Calculated properties

1. ClO₃PbV (Pnma), electron carriers: HSE06 + spin-orbit coupling Seebeck coefficient at 900 K (doping 1e+18 per cm³) -753 μV/K, Seebeck coefficient at 900 K (doping 1e+19 per cm³) -554 μV/K, Seebeck coefficient at 900 K (doping 1e+20 per cm³) -356 μV/K, Seebeck coefficient at 900 K (doping 1e+21 per cm³) -155 μV/K
2. K4OBr2 (I4/mmm), electrons: r2SCAN + spin-orbit coupling Seebeck coefficient at 900 K (doping 1e+18 per cm³) -527 μV/K, Seebeck coefficient at 900 K (doping 1e+19 per cm³) -331 μV/K, Seebeck coefficient at 900 K (doping 1e+20 per cm³) -151 μV/K